DFT results

We ran r2SCAN on ZrMn₅Al [Pnma] and found that its E above hull is 83 meV per atom, its E_coh per atom is 3.73 eV per atom, its DOS at the Fermi level is 0.53 per eV per atom, its bare Sommerfeld coefficient is 8.75 mJ/(mol K²) and its density ρ is 6.23 g/cm3.

We ran r2SCAN on Mn₄Se₅S [C2/m] and found that its E above hull is 54 meV per atom, its E_coh per atom is 3.61 eV per atom, its DOS at the Fermi level is 0.28 per eV per atom, its bare Sommerfeld coefficient is 6.7 mJ/(mol K²) and its density ρ is 5.13 g/cm3.

When Hf₂CoCu [Fm3̄m] is calculated with r2SCAN, the E above hull is 56 meV per atom, the E_coh per atom is 5.58 eV per atom, the DOS at the Fermi level is 0.54 per eV per atom, the bare Sommerfeld coefficient is 5.12 mJ/(mol K²), the density ρ is 12.18 g/cm3 and the formation energy per atom including spin-orbit coupling is -0.245 eV per atom.

We ran r2SCAN on CaY₂Ag [P4mm] and found that its E above hull is 56 meV per atom, its E_coh per atom is 3.41 eV per atom, its DOS at the Fermi level is 0.51 per eV per atom, its bare Sommerfeld coefficient is 4.76 mJ/(mol K²) and its density ρ is 4.46 g/cm3.

We ran PBEsol+DMFT on Ti₄MnRh₃ [P4/mmm] and found that its γel is 16.936 mJ/(mol K²).

When Cu₂Cd Laves phase [P6₃/mmc] is calculated with r2SCAN, the lattice vibrational entropy at 50 K is 14.4 J/(mol K), the lattice vibrational entropy at 100 K is 44.1 J/(mol K), the lattice vibrational entropy at 200 K is 87.6 J/(mol K), the lattice vibrational entropy at 298 K is 115.5 J/(mol K), the lattice vibrational entropy at 600 K is 166.8 J/(mol K) and the lattice vibrational entropy at 1000 K is 204.9 J/(mol K).

We ran PBEsol+DMFT on ZrTi₂N₃ [I4/mmm] (-0.75% uniaxial strain along [110]) and found that its γel is 6.528 mJ/(mol K²).

We ran PBEsol+DMFT on Mg₄Sc₄CoNi [Cmmm] and found that its γel is 18.96 mJ/(mol K²).